Simulation summary

Hg5S3Se2 (Cm)
functional: DFT (PBEsol)
cell volume: 533.7 Å³
number of formula units Z: 2

Cd3ZnSe4 (Pm)
functional: DFT (PBEsol)
cell volume: 213.0 Å³
number of formula units Z: 1

CoNi4Al2Si3 (Amm2)
functional: MACE-MPA-0 (machine-learned potential)
unit cell volume (20 atoms): 226.1 Å³

LiNbO3-type zinc metatitanate
functional: hybrid DFT (HSE06)
unit cell volume (hexagonal axes): 306.9 Å³
number of formula units Z: 6

Ge5OSe4 (P21/m)
functional: r2SCAN+rVV10
volume of the unit cell (Z = 4): 890.0 Å³
volume per atom: 22.25 Å³

MgSn3 (Pm-3m)
functional: vdW-DF3-opt2
unit cell volume (4 atoms): 102.8 Å³

Ga2S3 (digallium trisulfide) (Imm2)
functional: PET-MAD-S 1.6 (machine-learned potential)
unit-cell volume (Z = 2): 218.9 Å³

ZrMoO5 (P21/c)
functional: r2SCAN+rVV10
unit cell volume (56 atoms): 764.4 Å³

MgS2Zn (I-42d)
functional: DFT (r2SCAN)
volume of the unit cell: 337.6 Å³
number of formula units Z: 4

ternary skutterudite Ge3Ir2S3
functional: r2SCAN+rVV10
volume of the conventional unit cell (hexagonal axes, 96 atoms): 1721 Å³

CoMnP2V2 (R3m)
functional: MACE-MPA-0 (machine-learned potential)
unit cell volume (hexagonal axes, 18 atoms): 238.2 Å³
volume per atom: 13.23 Å³

PtS2 (platinum disulphide) (P63mc)
functional: HSE06+D3(BJ)
conventional cell volume: 107.7 Å³
number of atoms in the cell: 6

Nb4O24Sn7 (P2/m)
functional: DFT (r2SCAN)
volume of the conventional unit cell (Z = 1): 431.6 Å³

Y3Fe4Ni2Ge6 (I4/mmm)
functional: DFT (PBEsol)
cell volume V: 467.1 Å³
number of formula units Z: 2
volume per atom: 15.57 Å³

B2 AlSc (Pm-3m)
functional: SevenNet-0 (machine-learned potential)
cell volume V (Z = 1): 38.72 Å³
volume per atom: 19.36 Å³

Cd3Li (Pm-3m)
functional: DFT (PBEsol)
volume of the unit cell: 77.26 Å³
number of atoms in the cell: 4

NaNbO3 (R3c)
functional: SevenNet-l3i5 (machine-learned potential)
conventional cell volume (hexagonal axes): 377.7 Å³
number of atoms in the cell: 30

Ag2CoSe4Sn (I-4)
functional: DFT (PBEsol)
remark: not the ground state
cell volume: 396.1 Å³
number of atoms in the cell: 16

MgO12Sr4V3 (I4/mmm)
functional: r2SCAN+U
volume of the unit cell (40 atoms): 462.0 Å³

YCu2Sn2 (P4/nmm)
functional: DFT (r2SCAN)
cell volume: 202.4 Å³
number of formula units Z: 2

SrMg2PtIn (I4mm)
functional: PET-OMat-S (machine-learned potential)
cell volume (10 atoms): 252.6 Å³
volume per atom: 25.26 Å³

AlBaInPo4 (P422)
functional: DFT (PBEsol)
unit-cell volume (14 atoms): 523.5 Å³

SrMg2Au2 (P4/mmm)
functional: DFT (r2SCAN)
cell volume V: 118.6 Å³
number of formula units Z: 1

LaSe2 (lanthanum diselenide) (P21/c)
functional: DFT (r2SCAN)
unit cell volume (12 atoms): 316.4 Å³
volume per atom: 26.37 Å³